1. Eu₂Si₅N₈ (space group Pmn2₁), 151Eu Mössbauer resonance: r2SCAN average Mössbauer isomer shift (IS) referenced to EuF₃ -12.1 mm/s
2. Nb₂Se₉ (space group P-1), temperature: 300, mass of: Nb, mass: 180.9: Boltzmann equation in r2SCAN+rVV10, with Nb's mass set to 180.9 κl,avg (300 K, BTE, r2SCAN, mass of one element modified) 1.42 W/(m K), phonon thermal conductivity κph in the highest-κ direction at room temperature, from the Boltzmann equation with r2SCAN and a modified mass for one element 3.07 W/(m K), lattice thermal conductivity along the least conductive direction at room temperature (BTE, r2SCAN, one element's atomic mass modified) 0.49 W/(m K), ratio of maximum to minimum directional lattice thermal conductivity at room temperature from the Boltzmann transport equation with r2SCAN and an altered atomic mass for one element 6.29, isotopically pure average lattice thermal conductivity at room temperature (r2SCAN, BTE, one element's mass changed) 1.42 W/(m K), average phonon linewidth-to-frequency ratio at room temperature from the r2SCAN Boltzmann transport equation with the mass of one element modified 2.76 %